Simulation summary

At the r2SCAN+rVV10 level, amorphous Hf51La37Ti12 oxide (remark: a learned potential made the glass; this method failed its lab check; its conductivities tend to be low) shows a thermal conductivity at 300 K from Allen-Feldman theory of 0.768 W m-1 K-1 and a thermal diffusivity κ/(ρc) at 300 K of 0.329 mm²/s.